First-principles data

[r2SCAN+rVV10 shifted to the HSE06 gap] ErBiI6 [C2] (remark: 4f levels left out): threshold energy for direct absorption of 1 per micrometer = 3.68 eV, calculated absorption threshold measured from the band-gap energy = 0.21 eV, threshold energy for direct absorption of 10 per micrometer = 3.74 eV, direct absorption coefficient at 589 nm = 0.00 per μm, ideal solar cell efficiency η (thickness L = 0.5 μm, direct absorption) = 0.6 %
[r2SCAN+rVV10] ordered Sn0.25Ge0.5Si0.25 [I-42d, #122]: bulk modulus = 71 GPa
[r²SCAN] AlMoTi2 [Fm-3m, #225]: DOS at EF = 0.74 per eV per atom
[MS-PBEl] RuFrF6 [R-3, #148]: total magnetic moment per atom = 0.38 μB/atom
[r²SCAN] Sc4Sb3Se [Cmmm, #65], (010) face: specific surface energy = 0.56 J m⁻²
[r2SCAN+rVV10] Pd3TiSe4 [P-43m]: imaginary dielectric function ε2 (interband only) at 3 eV = 7.3, imaginary dielectric function ε2 (interband only) at 5 eV = 4.1
[r2SCAN+rVV10] Sr2NbO4 [I4/mmm]: enthalpy of formation = -3.10 eV/atom
[r2SCAN+rVV10] Sc2NiMgTe4 [Fd-3m, #227]: modulus of rigidity (G) = 12 GPa, Young's modulus = 32 GPa
[rVV10] ordered WSe1.25Te0.75 [P3m1, #156], under uniaxial strain of +2% in the [1-100] direction: volume per atom = 23.5 A^3/atom
[r²SCAN] RbGdO2 [R-3m, #166]: lowest ω_opt(Γ) (< 0 if imaginary) = -78.19 1/cm
[r2SCAN+rVV10] Pb2BaSb2 [R-3m, #166]: imaginary dielectric function ε2 (interband only) at 3 eV = 24, imaginary dielectric function ε2 (interband only) at 5 eV = 2.7
[r²SCAN] HfRu deposited on ZnS(001): interfacial energy = 0.61 J m⁻²
[r²SCAN] CoFeSi2 [P21, #4]: total magnetic moment per atom = 0.26 μB/atom
[HSE06] HfZrTi2N4 [R-3m], neutral Zr-on-Ti antisite, 32-atom cell: electronic density of states near the Fermi level (within about 0.4 eV) = 0.305 states/eV per atom
[r²SCAN] calcium perrhenate [P-3m1, #164]: volume per atom = 18.7 A^3/atom
[r²SCAN] Ce2HSe2F [P-6m2, #187]: volume per atom = 19.9 A^3/atom